Simulation summary

MACE-MPA-0 (machine-learned potential) predicts that Al3InSbAs3 (Pmm2, no. 25) has a lowest zone-centre optic mode frequency (negative when imaginary) of 56.70 cm-1.
DFT (PBEsol) gives MnV2 (I4/mmm, no. 139) (biaxially strained by -1.5% in the (110) plane) a lowest zone-centre optic mode frequency (negative when imaginary) of 226.7 cm-1.